Computed values

PtPd2Ba8 (space group C2/m, #12)
functional: r2SCAN
cell volume V: 1036 Å³
number of atoms in the cell: 22

W2VNb (space group C2/m, #12)
functional: SevenNet-l3i5 (machine-learned potential)
volume of the unit cell: 509.4 Å³
number of atoms in the cell: 32

K2CdAu2C6N6 (space group C2/m, #12)
functional: r2SCAN
volume of the unit cell: 683.7 Å³
number of atoms in the cell: 34

Cu3Si (space group I4/mmm)
functional: r2SCAN
volume of the unit cell: 92.72 Å³
number of atoms in the cell: 8
volume per atom: 11.59 Å³

TiSHCl (space group R3m, #160)
functional: r²SCAN+D3(BJ)
unit cell volume (hexagonal axes): 174.6 Å³
number of formula units Z: 3

Ga4TeSe2S (space group Pm, #6)
functional: rVV10
conventional cell volume (8 atoms): 212.6 Å³
volume per atom: 26.58 Å³

AlTa3 (space group Cmcm, #63)
functional: r2SCAN
cell volume V (16 atoms): 278.0 Å³

Zr4ON3 (space group R-3m)
functional: r2SCAN
cell volume V (hexagonal axes): 289.9 Å³
number of atoms in the cell: 24